Calculated properties

[r2SCAN+rVV10] AlP(100) (F-43m)/ZrO2(001) (P4_2/nmc) stack: work of separation = 1.45 J/m², shortest distance across = 1.69 Å, interface dipole = 1.59 eV